First-principles data

formula  space group  system  method  remark  magnetization M [μ_B/atom]  expt.
InVIr2  P4/mmm  -  r²SCAN  -  0.00  -
Cd31GeSe24S8  Cm  -  HSEsol  -  0.00  -
FeCo  Pnma  cell parameters taken from CoRh  HSE06  -  2.52  unstrained FeCo (Pm-3m): saturation moment per atom = 2.4 μB (nearly complete atomic order)
SnV4GeN2  P-6m2  -  r²SCAN  -  0.06  -
RuSrBa2O6  I4/m  (001) plane strained biaxially by -1.5%  LDA  not the ground state  0.19  -
KCe2InBr8  P2/m  -  r²SCAN+U  -  0.00  -
UCo2N2  Cmcm  -  r²SCAN  -  0.55  -
AgCoLa2  P21/m  -  r²SCAN+rVV10  -  0.00  -
Ni5Mn  P4/mmm  -  r²SCAN  -  1.19  -
Pb3MgSeS3  I-43m  -  r²SCAN+rVV10  -  0.00  -
Na3Rh2NpS6  C2/m  -  r²SCAN  -  0.00  -
Cu6BiCs4SbF22  Cm  -  r²SCAN+U  the magnetic order is undecided  0.06  -
alumina  Cm  -  HSE06  -  0.00  -
NpPaCs2Se4  P2/m  -  r²SCAN+rVV10  -  0.00  -
niobium  Im-3m  -  vdW-DF-cx  -  0.00  -
Ruddlesden-Popper Fe2La2BaO7  -  -  r²SCAN+U  -  0.00  -